Computed values

At the WC level, the tetragonal TaNb2Ge2 (1 0 0) surface (P4/mbm, tetragonal) (10.2 Å thick film) (remark: doubtful: it includes the strain energy of another functional's geometry) shows a surface energy of 2.33 J/m².

According to r2SCAN, the rhombohedral Fe3Co3Ni (11-20) surface (R3m, rhombohedral) (6.2 Å thick film) has a surface energy of 2.41 J/m².

According to r2SCAN, the monoclinic W4IrB4 (0 0 1) surface (C2/m, monoclinic) has a surface energy of 3.01 J/m².

According to HSE12s, the hexagonal Pt2SnBi (11-20) surface (P-6m2, hexagonal) (4.2 Å thick film) (remark: doubtful: it includes the strain energy of another functional's geometry) has a surface energy of 0.64 J/m².

At the r2SCAN+rVV10 level, the monoclinic Y5HfN6 (1 0 -1) surface (C2/m, monoclinic) shows a surface energy of 1.44 J/m².

According to r2SCAN, the monoclinic Cd3Sb2O8 (3 1 -1) surface (C2/m, monoclinic) has a surface energy of 0.75 J/m².

According to r2SCAN, the orthorhombic TmCoSn (1 0 1) surface (Pnma, orthorhombic) (TmSn termination above Tm) has a surface energy of 1.14 J/m².

At the r2SCAN level, the monoclinic Zr4Co2In4Sn (1 0 0) surface (P2/m, monoclinic) (a half-occupied layer of Sn termination above In) shows a surface energy of 1.18 J/m².